* rhombohedral Ge3 S1 Sc8 Se4 [R-3m, no. 166]: DFT (r2SCAN) E above hull 0.0 meV per atom, cohesive energy of the solid 5.15 eV atom⁻¹, N(E$_F$) 0.25 per eV per atom, band value of the electronic specific heat coefficient 9.6 mJ/(mol K²), mass per unit volume 4.70 g/cc
* tetragonal Bi1 Ga2 Mg5 [I4/mcm, no. 140]: DFT (r2SCAN) E above hull 75 meV per atom, cohesive energy of the solid 2.20 eV atom⁻¹, N(E$_F$) 0.41 per eV per atom, band value of the electronic specific heat coefficient 7.84 mJ/(mol K²), mass per unit volume 4.36 g/cc, ΔH$_f$ (incl. SOC) -0.127 eV atom⁻¹
* monoclinic Ir1 La4 Rh1 Te2 [P2/m, no. 10]: r2SCAN+rVV10 E above hull 48 meV per atom, cohesive energy of the solid 5.69 eV atom⁻¹, N(E$_F$) 0.66 per eV per atom, band value of the electronic specific heat coefficient 12.40 mJ/(mol K²), mass per unit volume 7.69 g/cc, ΔH$_f$ (incl. SOC) -1.256 eV atom⁻¹
* orthorhombic In2 Sc1 [Pnma, no. 62]: DFT (r2SCAN) E above hull 53 meV per atom, cohesive energy of the solid 3.36 eV atom⁻¹, N(E$_F$) 0.70 per eV per atom, band value of the electronic specific heat coefficient 4.92 mJ/(mol K²), mass per unit volume 6.63 g/cc
* orthorhombic Pt4 Y2 Zn3 [Cmce, no. 64]: DFT (r2SCAN) E above hull 0.0 meV per atom, cohesive energy of the solid 4.91 eV atom⁻¹, N(E$_F$) 0.33 per eV per atom, band value of the electronic specific heat coefficient 6.93 mJ/(mol K²), mass per unit volume 12.14 g/cc, ΔH$_f$ (incl. SOC) -0.949 eV atom⁻¹
* orthorhombic Ni10 Sr1 Y1 [Pmmm, no. 47]: DFT (r2SCAN) E above hull 21 meV per atom, cohesive energy of the solid 4.51 eV atom⁻¹, N(E$_F$) 0.76 per eV per atom, band value of the electronic specific heat coefficient 21.6 mJ/(mol K²), mass per unit volume 7.72 g/cc
* Ba6PdPt [P-31c]: DFT (r2SCAN) E above hull 20 meV per atom, cohesive energy of the solid 3.20 eV atom⁻¹, N(E$_F$) 0.74 per eV per atom, band value of the electronic specific heat coefficient 13.92 mJ/(mol K²), mass per unit volume 4.66 g/cc, ΔH$_f$ (incl. SOC) -0.428 eV atom⁻¹
* monoclinic Se4 V3 [C2/m, no. 12]: DFT (r2SCAN) E above hull 0.0 meV per atom, cohesive energy of the solid 4.49 eV atom⁻¹, N(E$_F$) 0.11 per eV per atom, band value of the electronic specific heat coefficient 1.75 mJ/(mol K²), mass per unit volume 5.73 g/cc
* tetragonal Ca2 Cu1 Pt4 Sn3 [P-4m2, no. 115]: DFT (r2SCAN) E above hull 69 meV per atom, cohesive energy of the solid 4.77 eV atom⁻¹, N(E$_F$) 0.50 per eV per atom, band value of the electronic specific heat coefficient 11.7 mJ/(mol K²), mass per unit volume 10.25 g/cc, ΔH$_f$ (incl. SOC) -0.690 eV atom⁻¹
* Y3Zn2In9 [Immm]: DFT (r2SCAN) E above hull 126 meV per atom, cohesive energy of the solid 2.97 eV atom⁻¹, N(E$_F$) 0.29 per eV per atom, band value of the electronic specific heat coefficient 9.5 mJ/(mol K²), mass per unit volume 7.09 g/cc
* CuMn3O8 [R-3m]: r2SCAN+U E above hull 176 meV per atom, N(E$_F$) 0.03 per eV per atom, band value of the electronic specific heat coefficient 0.8 mJ/(mol K²), mass per unit volume 4.49 g/cc
* cubic Cr4 Nb1 Sc1 [F-43m, no. 216]: DFT (r2SCAN) E above hull 205 meV per atom, cohesive energy of the solid 3.86 eV atom⁻¹, N(E$_F$) 0.40 per eV per atom, band value of the electronic specific heat coefficient 5.64 mJ/(mol K²), mass per unit volume 6.41 g/cc